| formula | symmetry | functional | total magnetic moment [μB per formula unit] |
|---|---|---|---|
| Cs2Sc2USe6 | C2/m | r2SCAN+rVV10 | 0.00 |